DFT results

NiB (Cmcm), +3% biaxial strain in the (001) plane, other dimensions held by PBEsol -> min. optical phonon freq. at Γ (imag. as negative) 182.3 cm^-1, EPC constant λ 0.255, electron mean free path λ (300 K) 9.462 nm
Na2Zn6O7 (C2/m) by r²SCAN -> net spin moment 0.00 Bohr magnetons per atom
TiTa (Pm-3m) by PBE -> crystal density 10.84 g cm⁻³, energy relative to competing phases 111 meV per atom, cohesive energy 6.60 eV per atom, DOS at the Fermi level 2.17 per eV per atom
Sb2Se3, 2D sheet, two monolayers stacked with a 180° twist, selenium above deeper-lying selenium by optB88-vdW -> bilayer binding energy 0.365 J/m^2